DFT results

compound  symmetry  functional  remark  result
orthorhombic La5 Ni1 Te2  Pbam  PBEsol+DMFT  -  electronic heat capacity coefficient γ 31.784 mJ/(mol K²)
a-Ni0.54Pt0.28Al0.18  -  DFT (r2SCAN)  a learned potential made the glass; some cells are partly ordered  states at Fermi level 1.2 per eV per atom; bare Sommerfeld coefficient 3.4 ×10⁻⁴ k_B/K per atom
Ni15IrZn4  P4/mmm  DFT (r2SCAN)  -  energy above hull 15 meV/atom; cohesive energy 4.23 eV/atom; states at Fermi level 0.70 per eV per atom; unenhanced Sommerfeld coefficient 32.8 mJ/(mol K²); density 9.96 g/cm³; formation energy with spin-orbit coupling -0.090 eV/atom
tetragonal Ag1 Mg3 Sr4  P4/mmm  DFT (r2SCAN)  -  energy above hull 57 meV/atom; cohesive energy 1.98 eV/atom; states at Fermi level 0.79 per eV per atom; unenhanced Sommerfeld coefficient 14.96 mJ/(mol K²); density 3.16 g/cm³